Computed values

gadolinium orthogallate [Pnma], (110) surface, O termination above half a layer of O and Gd
functional: DFT-r2SCAN
occupied surface-state energy relative to the VBM: 0.57 eV
E_CBM − E_SS (lowest unoccupied surface state): 0.39 eV
mean in-plane tensile surface stress: -0.1 N/m

Ca8CuN2 [C2/m]
functional: DFT-r2SCAN
single-crystal elastic constant C46: 4.9 GPa

Y2MgNi16 [R3m]
functional: DFT-r2SCAN
max. atomic moment: 0.53 μB
μ_0M_s: 0.34 T
abs((N_↑ − N_↓)/(N_↑ + N_↓)) at E_F: 69 %
lowest energy among non-FM spin configurations, referenced to FM: 34 meV per magnetic atom

Ag6BrF7 [R3]
functional: DFT-r2SCAN
non-SOC r2SCAN band gap: 0.14 eV

Zr5CuSn3 [P63/mcm], neutral Cu vacancy, copper-rich environment
functional: DFT-r2SCAN
defect formation energy: 0.47 eV

Y3Ni2Zn4 [C2/m]
functional: DFT-r2SCAN
optical absorption per unit volume of a small spherical particle in water between 400 and 700 nm: 25 μm²/μm³
optical absorption per unit volume of a small spherical particle in water between 700 and 1350 nm: 4.8 μm²/μm³

Cs2SrCdCl6 [Fm-3m], ε_biax = +0.8% in the (110) plane
functional: DFT-HSE06
computed smallest valence-to-conduction band gap at the same k-point: 5.507 eV
E_strained − E_unstrained: 0.345 meV per atom
average in-plane stress (tensile positive): 0.331 GPa

C12H18Au2CuN6 [P21]
functional: r2SCAN+rVV10
single-crystal elastic constant C11: 26.2 GPa
single-crystal elastic constant C12: 14.3 GPa
single-crystal elastic constant C13: 11.8 GPa
single-crystal elastic constant C22: 20.1 GPa
single-crystal elastic constant C23: 9.4 GPa
single-crystal elastic constant C33: 11.4 GPa